DFT results

PET-OMAD-S (machine-learned potential) predicts that Ga4Al2As3Sb3 in P3m1 has a unit cell volume of 308.5 Å³, a number of formula units Z of 1 and a volume per atom of 25.71 Å³.
PET-OMat-S (machine-learned potential) gives tetragonal TiNb4Ru5 in P4/mmm, no. 123 a unit cell volume (10 atoms) of 157.9 Å³ and a volume per atom of 15.79 Å³.
SevenNet-0 (machine-learned potential) gives hexagonal Ta6In5 in P63/mmc, no. 194 a unit cell volume of 451.2 Å³ and a number of atoms in the cell of 22.
r²SCAN+rVV10 predicts that triclinic C9H10ClF2NPd in P-1, no. 2 has a unit cell volume (Z = 2) of 475.2 Å³.
r²SCAN+rVV10 gives tetragonal Ag3SbTe4 in I-42m, no. 121 a unit-cell volume (16 atoms) of 520.6 Å³.
r2SCAN predicts that monoclinic LiBa3Cu5Ag in P21/m, no. 11 has a unit cell volume (20 atoms) of 501.4 Å³ and a volume per atom of 25.07 Å³.
PET-OMat-S (machine-learned potential) gives Ti4CN3 in Pm-3m a cell volume of 77.99 Å³ and a number of formula units Z of 1.
LDA predicts that hexagonal InCuGa2O4 in P-6m2, no. 187 has a cell volume of 91.16 Å³, a number of atoms in the cell of 8 and a volume per atom of 11.40 Å³.
PET-OMAD-S (machine-learned potential) predicts that rhombohedral AuAg in R-3m, no. 166 has a cell volume V (hexagonal axes) of 100.5 Å³ and a number of atoms in the cell of 6.
r2SCAN gives monoclinic In3BAsSb3 in Pm, no. 6 a conventional cell volume (8 atoms) of 232.0 Å³ and a volume per atom of 29.00 Å³.
r2SCAN gives monoclinic Nb3Te2 in P21/m, no. 11 a conventional cell volume (Z = 2) of 225.9 Å³ and a volume per atom of 22.59 Å³.
r²SCAN+rVV10 gives tetragonal AcSi2 in I41/amd, no. 141 a conventional cell volume (Z = 4) of 284.5 Å³.